Calculated properties

| Crystal | Space group | Theory | Work function [eV] |
|---|---|---|---|
| AcGaGe(1 1 2) | Imma | r2SCAN | 3.57 |